Calculated properties

Formula & Symmetry & Case & Functional & Remark & Result \\
\hline
Pt3RhV2 & Pmm2 & - & PET-OMat-S (machine-learned potential) & - & shear modulus (Hill average) 100.1 GPa; Young's modulus (Hill average) 262.1 GPa; Poisson's ratio (Hill average) 0.310; longitudinal speed of sound in a polycrystal 4.904 km/s; transverse speed of sound in a polycrystal 2.574 km/s; elastic Debye temperature 351.6 K \\
P42/mnm RuO2(110) on Fm-3m LiBr(100) & - & - & r2SCAN+rVV10 & this method failed a lab check: work of separation & work of separation 0.734 J/m² \\
V2Rb3Cl2F5 & I4/mmm & - & r2SCAN+U & - & quadrupole coupling size (Cl) 12.7 MHz; highest NQR line (Cl) 6.37 MHz \\
Ta4Pt2C & Fd-3m & - & r²SCAN & - & energy of formation -0.66 eV/atom \\
Mo6NbTa5(001) & Immm & 13.5 Å film & LDA & - & density of states within about 0.2 eV of the Fermi level 0.839 states/eV per atom \\
KPuO5As & C2/c & - & r²SCAN & - & magnetisation 0.36 T \\
C40 TaGe2 & P6422 & (0001) surface, ending in TaGe2 over TaGe2 & r²SCAN & - & surface energy 1.85 J/m2 \\
C3H3N3O2 & P21/c & - & r2SCAN+rVV10 shifted to the HSE06 gap & - & refractive index at long wavelengths 1.85; electronic permittivity 3.44; refractive index at 589 nm 1.94; birefringence at long wavelengths 0.579; birefringence at 589 nm 0.692; Abbe number 11 \\
triclinic LVOP & - & - & r2SCAN+U & - & gap slope with pressure -17.6 meV/GPa; calculated gap slope with log volume 1.54 eV; calculated least direct gap slope with log volume 1.53 eV; log moment slope with log volume 0.28; hydrostatic bulk modulus 87.2 GPa \\
AlGaPd2Ti2 & P-6m2 & - & r²SCAN & - & electrons per atom (filled shells, Ga 4p) 2.5; band centre from the Fermi level (filled shells, Ga 4p) -3.22 eV; electrons per atom (filled shells, Al 3p) 2.4; band centre from the Fermi level (filled shells, Al 3p) -2.98 eV \\
Sn2Pt2NbSc & Pmn21 & - & HSE06+SOC & - & undoped Seebeck coefficient (900 K) -5 μV/K \\
Ga12Sc7La12SbO48 & R-3 & element: O & HSE06, with a core hole and no reference & - & mean O 1s binding energy with a core hole in HSE06 528.63 eV \\
HfRh2Sn2 & Pmmn & - & r²SCAN & - & elastic constant (C44) 49.4 GPa; elastic constant (C55) 37.8 GPa; elastic constant (C66) 21.9 GPa \\
MnLa6Ge2S14 & P3 & - & r²SCAN & without LO-TO splitting & top optical phonon 426 cm-1 \\
ordered GaSb0.25As0.75 & P-43m & - & r2SCAN+rVV10 & - & bulk modulus 69 GPa \\
Ga5AlP3Sb3 & P3m1 & on the lattice of Ga5AlP3As3 & r2SCAN+D3(BJ) & - & density of states within about 0.4 eV of the Fermi level 0.057 states/eV per atom \\
GaY4SiN & Cmcm & - & r²SCAN & - & plasmonic quality −ε1/ε2 at 633 nm 0.01; sunlight absorbed by an opaque piece 52 %; daylight through a 10 nm film 37 %; width of hyperbolic range 0.00 eV; mean interband ε2 from 800 to 2500 nm 25 \\
RuGaO4 & P21/c & - & GW (G0W0 from r2SCAN) & - & quasiparticle weight at valence top 0.68; quasiparticle weight at conduction bottom 0.69 \\
Li7V2O6F3 & C2/m & - & r2SCAN+U & - & volume 8.4 Å³/atom \\
Y2Ba2S5 & C2/m & - & r²SCAN & - & density 3.77 g/cm³; cohesive energy 5.40 eV/atom \\
Fe5Si2S & I4/mmm & - & r²SCAN & - & volume 12.9 Å³/atom \\
GaInMgSiO6 & R3 & - & r²SCAN & - & hole mass (harmonic mean over directions) 1.769 m_e \\
Co3Ta(100) & I4/mmm & 7.2 Å film & HSE06 & - & net moment 1.15 μB/atom \\
MnCa6P5 & P63/mcm & - & HSE06 & - & calculated gap of one spin 1.11 eV \\